formula, space group, case, functional, remark, energy of the lowest unoccupied surface state below the CBM [eV], directionally averaged tensile surface stress [N/m]
(210)-oriented pyrite-type MgTe2 surface, -, "top layer a half layer of Mg, then Te", r²SCAN+rVV10, -, 0.13, 0.4
tetracalcium phosphate (Ca4O(PO4)2), -, "(100)-oriented surface, top layer Ca (out of CaO), then Ca, O (out of CaO), 2 O and O", r²SCAN, -, 1.38, 0.2
LiSrP, P63/mmc, "(10-11) surface, ending in half a plane of Sr over Li", r²SCAN, -, 0.46, 1.0
Sr2CuAgAs2, P-6m2, "(11-24) surface, ending in Sr2CuAgAs2 over Sr2CuAgAs2", r²SCAN, -, 0.12, 0.5
LiSrSb, Pnma, "(100) surface, ending in half a plane of Sr over Li, Sb, Sb, Li, 2 Sr and Li", r²SCAN+rVV10, "The ionisation energy lies outside the usual range, so it may be wrong", 0.53, 0.1
(10-11)-oriented ScCrN2 surface, R-3m, "top layer a half layer of Sc, then N", r²SCAN, -, 0.45, 0.7